DFT results

rubidium calcium fluorocarbonate in P-62m, hexagonal
functional: DFT (r2SCAN)
distance to the next valence band: 0.74 eV

Sr3Ag2Fe2O5S2 in I4/mmm, tetragonal
functional: r2SCAN shifted to the HSE06 gap
calculated onset above band gap: 0.04 eV
onset of direct absorption at 10 per μm: 2.74 eV
direct absorption at 589 nm: 0.00 per μm
efficiency of an ideal solar cell 0.5 μm thick by direct absorption: 11.3 %